crystal & symmetry & system & lab value & theory & remark & Sommerfeld parameter γ [mJ/(mol K²)] \\
\hline
HfTa$_{5}$Mn$_{6}$ & #65 & (010) face, film 19.4 angstroms in thickness & - & PBEsol+DMFT & - & 45.02 \\
B2 rhodium aluminide (RhAl) & #221 & uniaxial strain ε = +1% along [110] & - & PBEsol+DMFT & - & 1.214 \\
W$_{5}$Cr & #12 & (100) face, film 9.3 angstroms in thickness & - & PBEsol+DMFT & - & 10.860 \\
Fe2PtGa3 & P4/mmm & - & - & PBEsol+DMFT & - & 16.842 \\
MgCo$_{5}$ & #189 & - & - & PBEsol+DMFT & - & 90.06 \\
RhCuAl2 & Pmmm & on the lattice of AgCuAl2 & - & PBEsol+DMFT & - & 3.328 \\
FeSi & Pm-3m & -1.5% uniaxial strain along [001] & FeSi (cubic, P213): Sommerfeld coefficient = 5.1 mJ/(mol K²) (linear term below 0.1 K, from defect-induced carriers) & PBEsol+DMFT & - & 1.636 \\
CoBiS & Pmn21 & +2.25% biaxial strain in the (010) plane, other dimensions held & - & PBEsol+DMFT & - & 3.285 \\
Sc2Mn3Fe & R-3m & - & - & PBEsol+DMFT & - & 36.822 \\
CoNi$_{2}$AuIn$_{2}$ & #115 & - & - & PBEsol+DMFT & not the ground state & 68.04 \\
Hf2ZrVN4 & Pmm2 & on the lattice of Hf2ZrTaN4 & - & PBEsol+DMFT & - & 15.096 \\
CoPtAl$_{6}$ & #160 & - & - & PBEsol+DMFT & - & 17.104 \\
V$_{4}$RhAu$_{3}$ & #139 & using the Ta$_{4}$RhAu$_{3}$ cell parameters & - & PBEsol+DMFT & - & 60.440 \\
Ta2Mn3Al & Cmmm & on the lattice of V2Mn3Al & - & PBEsol+DMFT & - & 36.306 \\
Ru$_{2}$BiO$_{6}$ & #162 & (0001) plane strained biaxially by +3%, remaining dimensions unchanged & - & PBEsol+DMFT & - & 73.755 \\
Mn$_{5}$Fe & #65 & - & - & PBEsol+DMFT & - & 44.322 \\